Computed values

1. LaNdSiS [I-4m2]: r2SCAN+rVV10 volume of the unit cell (16 atoms) 428.5 Å³
2. InSbAl₂N₄ [Pm, No. 6]: PET-MAD-S 1.6 (machine-learned potential) volume of the unit cell 107.1 Å³, number of formula units Z 1, volume per atom 13.39 Å³
3. CeZrPd2Sb2 [P-3m1]: r²SCAN (remark: not the ground state; doubtful) volume of the unit cell (6 atoms) 132.4 Å³, volume per atom 22.07 Å³
4. LaCoNi₂ [R3m, No. 160]: r²SCAN volume of the unit cell (hexagonal axes, Z = 3) 211.0 Å³, volume per atom 17.58 Å³
5. CoAlGe [P4/nmm, No. 129]: r2SCAN+rVV10 volume of the unit cell 83.70 Å³, number of formula units Z 2, volume per atom 13.95 Å³
6. SrPdO3 [Pnma]: r2SCAN+rVV10 volume of the unit cell (20 atoms) 246.0 Å³
7. NaCuPS₄ [I-4, No. 82]: PBEsol volume of the unit cell (Z = 2) 314.1 Å³
8. Zr₂Pd [Fmmm, No. 69]: PBEsol volume of the unit cell (12 atoms) 233.0 Å³
9. SiB₂O₅ [C222₁, No. 20]: r2SCAN+rVV10 volume of the unit cell 733.4 Å³, number of formula units Z 8
10. LaYSe₄ [C2/m, No. 12]: MS1 volume of the unit cell 692.2 Å³, number of formula units Z 4, volume per atom 28.84 Å³
11. ThRhAs [F-43m]: TM volume of the unit cell (Z = 4) 268.1 Å³
12. CsFe₂As₂ [I4/mmm, No. 139]: r²SCAN volume of the unit cell 243.4 Å³, number of formula units Z 2
13. Ca₂Sb₃AsP₂ [P1, No. 1]: PET-OMat-S (machine-learned potential) volume of the unit cell 215.9 Å³, number of atoms in the cell 8, volume per atom 26.99 Å³
14. Mg₃Ru(SO₄)₄ [C2/m, No. 12]: HSE06 volume of the unit cell (48 atoms) 538.6 Å³, volume per atom 11.22 Å³
15. Tl2Hg3Se4 [C2/c]: r2SCAN+D3 volume of the unit cell 1008 Å³, number of formula units Z 4
16. Cd3ZnS2Se2 [Pm]: SevenNet-0 (machine-learned potential) volume of the unit cell (8 atoms) 211.3 Å³
17. PbMg₂As₂O₈ [R-3, No. 148]: PBEsol volume of the unit cell (hexagonal axes, Z = 3) 477.1 Å³, volume per atom 12.23 Å³
18. HfMnRh₆ [P4/mmm, No. 123]: r²SCAN volume of the unit cell 115.4 Å³, number of formula units Z 1, volume per atom 14.43 Å³
19. Ba₂ScBiN₆ [P4/mmm, No. 123]: CHGNet 0.3.0 (machine-learned potential) volume of the unit cell (10 atoms) 165.7 Å³
20. ScTiZn [P4/nmm]: r2SCAN+SOC volume of the unit cell 109.6 Å³, number of formula units Z 2, volume per atom 18.27 Å³
21. Bi₂NiO₄ [P4/ncc, No. 130]: HSE06 volume of the unit cell (Z = 4) 411.9 Å³, volume per atom 14.71 Å³
22. Mg₇Sn [Fm-3m, No. 225]: PET-MAD-S 1.6 (machine-learned potential) volume of the unit cell 730.3 Å³, number of formula units Z 4, volume per atom 22.82 Å³
23. LuIr [P6₃/mmc, No. 194]: PBEsol volume of the unit cell (Z = 2) 84.57 Å³
24. Ag₃NiIn₂ [Pm, No. 6]: SevenNet-0 (machine-learned potential) volume of the unit cell 108.5 Å³, number of atoms in the cell 6
25. Ta₂VCo [Immm, No. 71]: PBEsol volume of the unit cell 115.1 Å³, number of formula units Z 2
26. baddeleyite-type TiO₂ [P2₁/c, No. 14]: PET-MAD-S 1.6 (machine-learned potential) volume of the unit cell (12 atoms) 117.9 Å³, volume per atom 9.828 Å³
27. CaMgS₂O₈ [P-3m1, No. 164]: r²SCAN volume of the unit cell (12 atoms) 147.2 Å³
28. Tl₂Mn₂Br₇ [P-1, No. 2]: r2SCAN+U+rVV10 volume of the unit cell (Z = 2) 673.6 Å³
29. Dy₉Ni₂As₄ [P4/mbm, No. 127]: PBE volume of the unit cell 699.3 Å³, number of formula units Z 2, volume per atom 23.31 Å³
30. Ca2La4Ni3N6 [I4/mmm]: r²SCAN volume of the unit cell 503.7 Å³, number of formula units Z 2
31. rock-salt SrO [Fm-3m]: AM05 volume of the unit cell 136.2 Å³, number of atoms in the cell 8
32. NiTi₂Te₄ [P2/c, No. 13]: r²SCAN volume of the unit cell (Z = 2) 327.5 Å³, volume per atom 23.39 Å³